## Zn2MnPCl3 (Pmm2)
r²SCAN results
total spin moment per formula unit: 0.00 μB

## Sr2MgMoN4 (P3121)
GGA-PBEsol results
total spin moment per formula unit: 0.00 μB